DFT results

[linear response in r2SCAN] ScNb5C6 [C2/m], spin-orbit: if heavy: EPC constant λ (r2SCAN, SOC-corrected where applicable) = 0.69